First-principles data

formula; symmetry; method; E_form of a 5 nm particle from MLFF-relaxed slabs not re-relaxed in DFT [eV/atom]
Zr5Cd4PbB8; P-6m2, no. 187; r²SCAN, with faces that a learned potential relaxed and DFT didn't; -0.537